Simulation summary

r2SCAN+U+rVV10 run on Cu₅FeO₈ [F-43m] finished: unit cell volume (Z = 4) = 559.4 Å³, volume per atom = 9.990 Å³
DFT (r2SCAN) run on Na₂₆Nb₇O₃₂Sc [P1] finished: unit-cell volume (66 atoms) = 799.9 Å³
rev-vdW-DF2 run on gallium monoselenide (GaSe) [C2/m] finished: conventional cell volume = 596.8 Å³, number of formula units Z = 12
PBEsol+D3(BJ) run on clinopyroxene magnesium metagermanate finished: unit cell volume (Z = 8) = 434.2 Å³
DFT-PBEsol run on Ba₃SSe₂ [P-3m1] finished: conventional cell volume = 203.6 Å³, number of formula units Z = 1
r2SCAN+D3(BJ) run on MoSe₈Ta₃ [Imm2] finished: unit-cell volume (Z = 2) = 523.1 Å³
DFT (r2SCAN) run on GeNb₂ [I4/mcm] finished: cell volume V = 204.4 Å³, number of atoms in the cell = 12, volume per atom = 17.03 Å³
r2SCAN+D4 run on H₃Li₃P₂ [Pm] (remark: doubtful) finished: unit cell volume (Z = 1) = 113.9 Å³
r2SCAN+rVV10 run on CuI₃Pb [P6₃mc] finished: unit cell volume (Z = 2) = 356.4 Å³
r2SCAN+U+rVV10 run on GeO₇W₂ [C2] finished: unit cell volume (40 atoms) = 427.2 Å³
rev-vdW-DF2 run on Ge₂Te₃ [P-31m] finished: unit-cell volume = 294.7 Å³, number of atoms in the cell = 10
DFT (r2SCAN) run on double perovskite tricalcium tungstate finished: volume of the conventional unit cell = 256.8 Å³, number of formula units Z = 2, volume per atom = 12.84 Å³
PET-OMAD-S (machine-learned potential) run on orthorhombic chromium monoboride finished: cell volume V = 65.05 Å³, number of formula units Z = 4
r2SCAN+U run on GaInNi₂O₅ [P2] finished: cell volume V = 776.9 Å³, number of atoms in the cell = 72
rev-vdW-DF2 run on Ta2Sn2S7Se [P3m1] finished: unit cell volume = 259.6 Å³, number of atoms in the cell = 12
r2SCAN+D3(BJ) run on HfS₄Ti [C2/m] finished: unit cell volume = 247.7 Å³, number of formula units Z = 2
SevenNet-0 (machine-learned potential) run on K₃Rb₅Se₈Th₂ [P1] finished: unit cell volume = 720.2 Å³, number of atoms in the cell = 18
PET-OMAD-S (machine-learned potential) run on MgSe₅Zn₄ [I-4] finished: volume of the unit cell = 462.0 Å³, number of formula units Z = 2
DFT (r2SCAN) run on Bi₃Sc₄Se [R-3m] finished: cell volume V (hexagonal axes) = 608.2 Å³, number of atoms in the cell = 24
HSE12s run on HgSb₂ [I4₁22] finished: unit-cell volume = 387.0 Å³, number of atoms in the cell = 12
r2SCAN+rVV10 run on Rb3ScU2S6 [C2/m] finished: unit cell volume (Z = 2) = 649.0 Å³, volume per atom = 27.04 Å³
DFT (r2SCAN) run on Ba₂O₁₀PbSSi₂ [Pnma] finished: unit-cell volume = 979.8 Å³, number of atoms in the cell = 64, volume per atom = 15.31 Å³
r2SCAN+U run on CrHf₂O₆ [P-1] finished: volume of the conventional unit cell = 95.49 Å³, number of atoms in the cell = 9
GFN1-xTB (tight binding) run on Al₆As₃NP₂ [P3m1] finished: unit cell volume (Z = 1) = 240.1 Å³, volume per atom = 20.01 Å³
DFT-PBEsol run on Cd₂HgMg₃Se₆ [P3m1] finished: cell volume V = 327.8 Å³, number of atoms in the cell = 12
DFT (r2SCAN) run on Cl₄CuIn [P-42c] finished: cell volume V (Z = 2) = 320.6 Å³
DFT-PBE run on As₂Co₂FeMn [P2₁/m] finished: volume of the unit cell = 151.3 Å³, number of atoms in the cell = 12, volume per atom = 12.61 Å³
WC run on VFe2Al [Fm-3m] finished: cell volume (Z = 4) = 181.8 Å³, volume per atom = 11.36 Å³
DFT-PBE run on AlCNi₃ [Pm-3m] finished: cell volume = 53.71 Å³, number of atoms in the cell = 5
DFT (r2SCAN) run on As₃Hf₂KO₁₂ [R-3c] finished: unit cell volume (hexagonal axes) = 1743 Å³, number of formula units Z = 6
PET-OMat-S (machine-learned potential) run on As₃GaIn₃P [R3m] finished: volume of the conventional unit cell (hexagonal axes) = 658.5 Å³, number of formula units Z = 3
DFT-PBEsol run on B₃MoTi [Cmcm] finished: unit cell volume = 184.0 Å³, number of atoms in the cell = 20